Calculated properties

We ran HSE06 on Cd5ZnSe3STe2 (Cm) and found that its highest zone-centre vibration of the computed cell is 258.6 cm⁻¹ and its energy of mixing from Cd5ZnSe4Te2 and Cd5ZnS4Te2 in the Cm structure is 1.239 meV/atom.

When KTaO3 (R-3) is calculated with r²SCAN, the highest zone-centre vibration of the computed cell is 791.1 cm⁻¹.

When KBrCl₂ (R3̄m, no. 166) is calculated with r²SCAN, the highest zone-centre vibration of the computed cell is 271.6 cm⁻¹ and the energy of mixing from KBr3 and KCl3 in the R-3m structure is -82.80 meV/atom.

When Ag₃Co₃Se₅S (Cm, no. 8) is calculated with MACE-MPA-0+D3(BJ) (machine-learned potential), the highest zone-centre vibration of the computed cell is 296.0 cm⁻¹.

When Cs2SeF2BrCl3 (Fmm2) is calculated with r²SCAN, the highest zone-centre vibration of the computed cell is 449.2 cm⁻¹.

We ran CHGNet 0.3.0 (machine-learned potential) on BaSrCa4La2Ni2 (I4/mmm) and found that its highest zone-centre vibration of the computed cell is 163.3 cm⁻¹ and its energy of mixing from SrCa2LaNi and BaCa2LaNi in the P4/mmm structure is 0.351 meV/atom.

We ran PET-OMat-S (machine-learned potential) on nickel cyanamide (NiCN₂) (P6̄m2, no. 187) (at 4 gigapascals) and found that its highest zone-centre vibration of the computed cell is 2003 cm⁻¹.

We ran MACE-MPA-0 (machine-learned potential) on La₂Ru₂Ir₂AsP₃ (C2, no. 5) and found that its highest zone-centre vibration of the computed cell is 340.1 cm⁻¹ and its energy of mixing from LaRuIrAs2 and LaRuIrP2 in the I-4m2 structure is -13.90 meV/atom.

When Al₄S₂Te₃Se (P1, no. 1) is calculated with r²SCAN, the highest zone-centre vibration of the computed cell is 480.9 cm⁻¹ and the energy of mixing from Al2SSe2 and Al2STe2 in the Imm2 structure is 9.837 meV/atom.

We ran r²SCAN on Al₃GaC₂O₂ (Fmm2, no. 42) and found that its highest zone-centre vibration of the computed cell is 824.7 cm⁻¹ and its energy of mixing from Al2CO and Ga2CO in the P-4m2 structure is -15.61 meV/atom.

We ran PBEsol on ordered Cd₀.₅Hg₀.₅S (P4̄m2, no. 115) and found that its highest zone-centre vibration of the computed cell is 282.7 cm⁻¹ and its energy of mixing from CdS and HgS in the F-43m structure is 3.683 meV/atom.

We ran r²SCAN on ScTlTe₂ (R3̄m, no. 166) and found that its highest zone-centre vibration of the computed cell is 231.8 cm⁻¹.